Calculated properties

compound & space group & functional & unit cell volume (9 atoms) [Å³] \\
\hline
Hf$_{3}$S$_{4}$SeTe & P3m1 & r2SCAN+D3(BJ) & 215.2 \\